DFT results

Formula  Space group  Functional  Result
K2Cu(SO4)Cl2  Pnma  r2SCAN  conventional cell volume (40 atoms) 769.6 Å³
Al8C3SiGe2  Cm, monoclinic  PBE  volume of the conventional unit cell 454.4 Å³; number of atoms in the cell 28
Y5Rh2Au2  Cmce, orthorhombic  r2SCAN  unit cell volume (Z = 4) 853.9 Å³
AgBiF4  Pmn21, orthorhombic  PET-MAD-S 1.6 (machine-learned potential)  volume of the unit cell (12 atoms) 170.7 Å³
GdMn2  Cmcm, orthorhombic  r2SCAN  unit cell volume 480.0 Å³; number of formula units Z 8
Nb3AlCN  P-3m1, trigonal  PBEsol  unit cell volume 156.6 Å³; number of atoms in the cell 12
Y6Mg23H  Fm-3m, cubic  r2SCAN  unit-cell volume 2860 Å³; number of formula units Z 4; volume per atom 23.83 Å³
rock-salt GaN  -  PBEsol  volume of the unit cell (Z = 4) 76.59 Å³
HfZr2N4  R-3m  r2SCAN  unit cell volume (hexagonal axes, 21 atoms) 256.6 Å³
InGa2  C2/m, monoclinic  HISS  unit-cell volume 125.3 Å³; number of formula units Z 2; volume per atom 20.88 Å³
GeIn2STe3  R3m, rhombohedral  LDA  conventional cell volume (hexagonal axes, Z = 3) 553.5 Å³; volume per atom 26.36 Å³
double perovskite Ba2FeMoO6  -  r2SCAN  unit-cell volume 525.3 Å³; number of formula units Z 4
SnAu2F8  P-1  SevenNet-l3i5+D3(BJ) (machine-learned potential)  unit cell volume (11 atoms) 174.3 Å³
ScV2N2Cl  P-6m2, hexagonal  PBEsol  unit cell volume (6 atoms) 71.63 Å³
Sr3NbSb3O  Pnma, orthorhombic  r²SCAN+rVV10  volume of the unit cell 1031 Å³; number of formula units Z 4; volume per atom 32.21 Å³
MgCu2SiTe4  I-42m, tetragonal  PET-OMat-S (machine-learned potential)  unit cell volume (16 atoms) 453.7 Å³; volume per atom 28.36 Å³
ZrTiMn2Co2  C2221, orthorhombic  MACE-MPA-0 (machine-learned potential)  cell volume 319.9 Å³; number of formula units Z 4
Ca2AuSi2  C2/m, monoclinic  r2SCAN  unit cell volume (Z = 4) 446.0 Å³
Sc6Ru3Pd2  Immm, orthorhombic  r2SCAN  volume of the unit cell 396.3 Å³; number of atoms in the cell 22; volume per atom 18.02 Å³
RuGe  Pnma, orthorhombic  rVV10  unit-cell volume 123.9 Å³; number of atoms in the cell 8
Ba2TiNbS6  P-3m1, trigonal  PBEsol  cell volume V (10 atoms) 223.6 Å³
ScHf3C2S2  P3m1, trigonal  mBEEF  unit cell volume (Z = 1) 118.0 Å³
CuAu-ordered AlGaAs2  P-4m2  PBEsol  unit cell volume 91.33 Å³; number of atoms in the cell 4; volume per atom 22.83 Å³
A15 Nb3Ga  -  PBE  cell volume 138.6 Å³; number of formula units Z 2
Ir(SH)Se  P3m1, trigonal  r²SCAN+rVV10  unit cell volume 65.72 Å³; number of formula units Z 1
K2TcBr4Cl2  C2/m, monoclinic  r²SCAN+rVV10  conventional cell volume (Z = 2) 514.3 Å³
HfTa2Si2  P4/mbm, tetragonal  SCAN+rVV10  cell volume (10 atoms) 159.3 Å³
ordered SbGaS0.5Te2.5  Cm, monoclinic  r2SCAN  unit-cell volume (20 atoms) 717.2 Å³
fluorite-type LaH2  Fm-3m  PBEsol+SOC  unit cell volume (Z = 4) 174.7 Å³
Sc5Ti3N8  R-3m, rhombohedral  r2SCAN  unit-cell volume (hexagonal axes, Z = 3) 505.9 Å³; volume per atom 10.54 Å³
HgGa2Se3  P21/m, monoclinic  r2SCAN  cell volume 384.2 Å³; number of formula units Z 2
ordered Y2Se0.25S0.75  R-3m, rhombohedral  r²SCAN+rVV10  volume of the conventional unit cell (hexagonal axes) 946.4 Å³; number of atoms in the cell 36